Simulation summary

Formula	Symmetry	Theory	Remark	Result
L10 FeNi	No. 123	EAM (force field)	-	unit cell volume (2 atoms) 22.67 Å³
w-BAs	-	GFN1-xTB (tight binding)	-	unit cell volume 52.26 Å³; number of atoms in the cell 4
SrLaCuIn	No. 216	DFT (PBEsol)	-	unit cell volume 443.2 Å³; number of atoms in the cell 16
Ir$_4$Pt$_5$	No. 139	PET-OMat-S (machine-learned potential)	-	unit cell volume 272.5 Å³; number of atoms in the cell 18
HfV$_2$N	No. 129	PET-OMat-S (machine-learned potential)	-	unit cell volume (8 atoms) 103.1 Å³
Ir$_7$Pt	No. 42	DFT (PBEsol)	-	unit cell volume 456.4 Å³; number of formula units Z 4
ThOHI	No. 166	vdW-DF2	-	unit cell volume (hexagonal axes) 521.0 Å³; number of formula units Z 6
Os	P63/mmc	r2SCAN meta-GGA	-	unit cell volume 28.10 Å³; number of atoms in the cell 2
Cs4PdPtTe4	C2/m	PET-OMAD-S (machine-learned potential)	-	unit cell volume 740.8 Å³; number of atoms in the cell 20; volume per atom 37.04 Å³
TaPdCu$_4$	No. 216	PET-OMat-S (machine-learned potential)	-	unit cell volume (Z = 4) 314.4 Å³; volume per atom 13.10 Å³
Rb3Y2NpSe6	C2/m	r2SCAN+rVV10	-	unit cell volume (Z = 2) 739.4 Å³
Na$_2$ScSbTe$_4$	No. 10	MS0	-	unit cell volume 242.0 Å³; number of atoms in the cell 8; volume per atom 30.25 Å³
Fr$_3$ScF$_6$	No. 87	r2SCAN meta-GGA	-	unit cell volume (20 atoms) 462.6 Å³
Sr2TiIrO6	C2/m	r2SCAN+D3(BJ)	-	unit cell volume (20 atoms) 238.9 Å³
Bi2SSeTe	No. 11	r2SCAN+D3(BJ)	-	unit cell volume (Z = 2) 305.8 Å³
MoN	No. 186	PET-OMat-S (machine-learned potential)	-	unit cell volume (4 atoms) 47.22 Å³
CaMg$_3$Se$_4$	No. 8	HSE06 hybrid DFT	-	unit cell volume 456.1 Å³; number of formula units Z 2
Zn3Hg4STe6	Cm	r2SCAN meta-GGA	-	unit cell volume (Z = 2) 863.2 Å³
h-MgO	-	DFT-LDA	-	unit cell volume (4 atoms) 43.44 Å³
Bi$_4$As$_2$S$_3$	No. 164	DFT-LDA	-	unit cell volume (9 atoms) 226.7 Å³; volume per atom 25.19 Å³
TiNbRu$_3$Al	No. 38	DFT (PBEsol)	-	unit cell volume 171.5 Å³; number of atoms in the cell 12
InSbTe$_3$	No. 160	vdW-DF-C09	-	unit cell volume (hexagonal axes) 467.0 Å³; number of atoms in the cell 15; volume per atom 31.13 Å³
antifluorite Rb$_2$O	-	PET-OMat-S (machine-learned potential)	-	unit cell volume (12 atoms) 324.0 Å³
Ti4S5Se3	P3m1	GFN1-xTB (tight binding)	doubtful: it relaxed to a cell whose proportions differ from the given one's by over 8%	unit cell volume 213.1 Å³; number of formula units Z 1; volume per atom 17.75 Å³